When negative charge carriers (e⁻) in BiAlTeO6 [P-31c, trigonal] is calculated with HSE06+SOC, the thermopower S with 1e+18 carriers/cm³ at 300 K is -402 μV/K, the thermopower S with 1e+19 carriers/cm³ at 300 K is -211 μV/K, the thermopower S with 1e+20 carriers/cm³ at 300 K is -74 μV/K and the thermopower S with 1e+21 carriers/cm³ at 300 K is -45 μV/K. We ran r2SCAN+SOC on p-type conduction in sodium diselenide [P63/mmc, hexagonal] (remark: The undoped crystal's own electrons and holes change the coefficient by 10 μV/K or more up to 10¹⁸ per cm³ at 600 K and up to 10¹⁹ at 900 K, and the second set's often at heavier doping and lower temperature too. Those values, of which some even have their sign reversed, hang on the gap, and on giving electrons and holes the same relaxation time. r2SCAN usually makes a gap too narrow. HSE06 gives these bands a gap of 1.27 eV) and found that its thermopower S with 1e+18 carriers/cm³ at 300 K is 481 μV/K, its thermopower S with 1e+19 carriers/cm³ at 300 K is 292 μV/K, its thermopower S with 1e+20 carriers/cm³ at 300 K is 160 μV/K and its thermopower S with 1e+21 carriers/cm³ at 300 K is 93 μV/K. We ran r2SCAN+SOC on p-type conduction in silver hexafluoroantimonate [Ia-3, cubic] (remark: The holes are so heavy that they may hop rather than move in bands, which the calculation assumes) and found that its thermopower S with 1e+18 carriers/cm³ at 300 K is 780 μV/K, its thermopower S with 1e+19 carriers/cm³ at 300 K is 582 μV/K, its thermopower S with 1e+20 carriers/cm³ at 300 K is 384 μV/K and its thermopower S with 1e+21 carriers/cm³ at 300 K is 191 μV/K. We ran HSE06+SOC on holes in CeHf3O8 [P1] and found that its thermopower S with 1e+18 carriers/cm³ at 300 K is 642 μV/K, its thermopower S with 1e+19 carriers/cm³ at 300 K is 445 μV/K, its thermopower S with 1e+20 carriers/cm³ at 300 K is 254 μV/K and its thermopower S with 1e+21 carriers/cm³ at 300 K is 106 μV/K. We ran r2SCAN+SOC on negative charge carriers (e⁻) in LaBiS3 [P21/m, monoclinic] (remark: The undoped crystal's own electrons and holes change the coefficient by 10 μV/K or more up to 10¹⁸ per cm³ at 900 K, and the second set's often at heavier doping and lower temperature too. Those values hang on the gap, and on giving electrons and holes the same relaxation time. r2SCAN usually makes a gap too narrow. HSE06 gives these bands a gap of 1.32 eV) and found that its thermopower S with 1e+18 carriers/cm³ at 300 K is -429 μV/K, its thermopower S with 1e+19 carriers/cm³ at 300 K is -238 μV/K, its thermopower S with 1e+20 carriers/cm³ at 300 K is -94 μV/K and its thermopower S with 1e+21 carriers/cm³ at 300 K is -19 μV/K. When p-type conduction in skutterudite iridium triarsenide is calculated with HSE06+SOC, the thermopower S with 1e+18 carriers/cm³ at 300 K is 203 μV/K, the thermopower S with 1e+19 carriers/cm³ at 300 K is 68 μV/K and the thermopower S with 1e+20 carriers/cm³ at 300 K is 23 μV/K. We ran HSE06+SOC on p-type conduction in sodium hexafluoroantimonate [Fm-3m, cubic] (remark: The holes are so heavy that they may hop rather than move in bands, which the calculation assumes) and found that its thermopower S with 1e+18 carriers/cm³ at 300 K is 838 μV/K, its thermopower S with 1e+19 carriers/cm³ at 300 K is 640 μV/K, its thermopower S with 1e+20 carriers/cm³ at 300 K is 442 μV/K and its thermopower S with 1e+21 carriers/cm³ at 300 K is 243 μV/K. When negative charge carriers (e⁻) in LaAg3S3 [R-3, rhombohedral] is calculated with r2SCAN+SOC, the thermopower S with 1e+18 carriers/cm³ at 300 K is -334 μV/K, the thermopower S with 1e+19 carriers/cm³ at 300 K is -152 μV/K and the thermopower S with 1e+20 carriers/cm³ at 300 K is -44 μV/K. When negative charge carriers (e⁻) in Ba2Ca2BiPO [I4mm, tetragonal] is calculated with r2SCAN+SOC (remark: The undoped crystal's own electrons and holes change the coefficient by 10 μV/K or more up to 10¹⁸ per cm³ at 300 K, up to 10¹⁹ at 600 K and up to 10¹⁹ at 900 K, and the second set's often at heavier doping and lower temperature too. Those values hang on the gap, and on giving electrons and holes the same relaxation time. r2SCAN usually makes a gap too narrow. HSE06 gives these bands a gap of 0.37 eV), the thermopower S with 1e+18 carriers/cm³ at 300 K is -301 μV/K, the thermopower S with 1e+19 carriers/cm³ at 300 K is -140 μV/K and the thermopower S with 1e+20 carriers/cm³ at 300 K is -50 μV/K. When p-type conduction in Bi3NbO7 [C2221, orthorhombic] is calculated with HSE06+SOC, the thermopower S with 1e+18 carriers/cm³ at 300 K is 677 μV/K, the thermopower S with 1e+19 carriers/cm³ at 300 K is 479 μV/K, the thermopower S with 1e+20 carriers/cm³ at 300 K is 286 μV/K and the thermopower S with 1e+21 carriers/cm³ at 300 K is 113 μV/K. When negative charge carriers (e⁻) in Ga2TaSbO8 [Cmmm, orthorhombic] is calculated with HSE06+SOC, the thermopower S with 1e+18 carriers/cm³ at 300 K is -485 μV/K, the thermopower S with 1e+19 carriers/cm³ at 300 K is -292 μV/K, the thermopower S with 1e+20 carriers/cm³ at 300 K is -134 μV/K and the thermopower S with 1e+21 carriers/cm³ at 300 K is -44 μV/K. When holes in ZrS2 [P63mc] is calculated with HSE06+SOC, the thermopower S with 1e+18 carriers/cm³ at 300 K is 588 μV/K, the thermopower S with 1e+19 carriers/cm³ at 300 K is 389 μV/K and the thermopower S with 1e+20 carriers/cm³ at 300 K is 190 μV/K.